First-principles data

Compound; Symmetry; Case; Functional; Remark; Result
Cs3ZnH5; I4/mcm; lithium in an interstitial position; r2SCAN with HSE06 band edges; further charges may be stable; "zero phonon line (hole capture at charge 0) 3.32 eV; relaxation energy (hole capture at charge 0) 1.88 eV; emission peak if radiative (hole capture at charge 0) 1.44 eV; emission width at 300 K (hole capture at charge 0) 0.78 eV"
Ag2CdSnSeS3; Cm; antimony on the tin site; r2SCAN+rVV10 with HSE06 band edges; -; "zero phonon line (hole capture at charge 0) 0.81 eV; relaxation energy (hole capture at charge 0) 0.29 eV; mean phonon energy (hole capture at charge 0) 29 meV; lower bound on the Huang Rhys factor (hole capture at charge 0) 10.0; classical barrier to nonradiative capture (hole capture at charge 0) 0.23 eV; emission peak if radiative (hole capture at charge 0) 0.52 eV"
skutterudite Ge3Ir2S3; -; fluorine on the sulfur site, site 18f at 0.03 0.19 0.83; r2SCAN with HSE06 band edges; further charges may be stable; "zero phonon line (hole capture at charge -1) 0.82 eV; relaxation energy (hole capture at charge -1) 0.42 eV; mean phonon energy (hole capture at charge -1) 17 meV; lower bound on the Huang Rhys factor (hole capture at charge -1) 24.5; classical barrier to nonradiative capture (hole capture at charge -1) 0.09 eV; emission peak if radiative (hole capture at charge -1) 0.40 eV"
HoTaO4; C2/c; oxygen interstitial; r2SCAN with HSE06 band edges; -; "zero phonon line (hole capture at charge -1) 2.90 eV; relaxation energy (hole capture at charge -1) 2.05 eV; mean phonon energy (hole capture at charge -1) 29 meV; lower bound on the Huang Rhys factor (hole capture at charge -1) 70.9; classical barrier to nonradiative capture (hole capture at charge -1) 0.09 eV; emission peak if radiative (hole capture at charge -1) 0.85 eV"
Rb2Zn2AsP; P-6m2; gadolinium on the zinc site, site 1c at 1/3 2/3 0; r2SCAN+rVV10 with HSE06 band edges; further charges may be stable; "zero phonon line (hole capture at charge 0) 0.76 eV; relaxation energy (hole capture at charge 0) 0.71 eV; mean phonon energy (hole capture at charge 0) 10 meV; lower bound on the Huang Rhys factor (hole capture at charge 0) 68.7; classical barrier to nonradiative capture (hole capture at charge 0) 0.00 eV"
Cu3VSe4; P-43m; Mn on Cu's site; r2SCAN with HSE06 band edges; -; "zero phonon line (hole capture at charge -1) 1.04 eV; relaxation energy (hole capture at charge -1) 0.06 eV; emission peak if radiative (hole capture at charge -1) 0.98 eV; emission width at 300 K (hole capture at charge -1) 0.13 eV"
alpha-Bi2Mo3O12; -; fluorine on the oxygen site, site 4e at 0.38 0.21 0.43; r2SCAN with HSE06 band edges; further charges may be stable; "zero phonon line (hole capture at charge 0) 2.64 eV; relaxation energy (hole capture at charge 0) 0.91 eV; mean phonon energy (hole capture at charge 0) 69 meV; classical barrier to nonradiative capture (hole capture at charge 0) 0.83 eV; emission peak if radiative (hole capture at charge 0) 1.73 eV; emission width at 300 K (hole capture at charge 0) 0.63 eV"
ferroelectric orthorhombic HfO2; -; titanium on the hafnium site; r2SCAN with HSE06 band edges; -; "zero phonon line (hole capture at charge -1) 3.94 eV; relaxation energy (hole capture at charge -1) 0.93 eV; mean phonon energy (hole capture at charge -1) 69 meV; lower bound on the Huang Rhys factor (hole capture at charge -1) 13.4; classical barrier to nonradiative capture (hole capture at charge -1) 2.43 eV; emission peak if radiative (hole capture at charge -1) 3.01 eV"